| Crystal | Symmetry | Method | Remark | Result |
|---|---|---|---|---|
| Ca2ScOsO6 | P21/c | r2SCAN meta-GGA | not the ground state | unit cell volume (Z = 2) 238.6 Å³ |
| LiAg3Cd2Ge2Se6Te2 | P1 | DFT (PBEsol) | - | volume of the conventional unit cell (16 atoms) 424.8 Å³ |
| TaNb2Mo3 | P2/m | SevenNet-l3i5 (machine-learned potential) | - | cell volume (Z = 1) 101.9 Å³ |
| hexagonal lithium iron(III) oxide (LiFeO2) | P-6m2 | r2SCAN+U | - | volume of the conventional unit cell 39.92 Å³; number of atoms in the cell 4; volume per atom 9.980 Å³ |
| ZrTi2O6 | P42/mnm | r2SCAN meta-GGA | - | volume of the conventional unit cell 201.4 Å³; number of atoms in the cell 18 |
| tetragonal V4W3Cr | P4/mmm | r2SCAN meta-GGA | - | cell volume V 111.2 Å³; number of atoms in the cell 8 |
| tetragonal KLi2F3 | I4/mmm | r2SCAN meta-GGA | - | cell volume V (12 atoms) 135.3 Å³; volume per atom 11.28 Å³ |
| orthorhombic CsY3ThCoNi2C9 | Pmn21 | r2SCAN meta-GGA | - | volume of the conventional unit cell (Z = 2) 514.8 Å³ |
| monoclinic Mn2VS4 | C2/m | r2SCAN meta-GGA | - | volume of the conventional unit cell 248.4 Å³; number of formula units Z 2; volume per atom 17.75 Å³ |
| cubic MnCo3B | Pm-3m | r2SCAN meta-GGA | - | unit cell volume (5 atoms) 53.80 Å³ |
| MnCo2ZnF8 | Pm | DFT (PBE) | - | unit cell volume 149.9 Å³; number of atoms in the cell 12 |
| CeNF | R-3m | MACE-MPA-0 (machine-learned potential) | - | volume of the conventional unit cell (hexagonal axes, Z = 6) 264.4 Å³ |
| tetragonal FePdAl2 | P4/mmm | DFT (PBEsol) | - | cell volume V (4 atoms) 50.52 Å³ |
| orthorhombic CoCuSn8 | C222 | DFT (PBEsol) | - | unit-cell volume (Z = 2) 447.6 Å³; volume per atom 22.38 Å³ |
| monoclinic Ba5Mg4In4 | C2/m | PET-OMAD-S (machine-learned potential) | - | volume of the conventional unit cell (26 atoms) 882.0 Å³; volume per atom 33.92 Å³ |
| monoclinic Zr6Al2CO | C2/m | DFT-LDA | - | unit-cell volume 336.3 Å³; number of formula units Z 2; volume per atom 16.82 Å³ |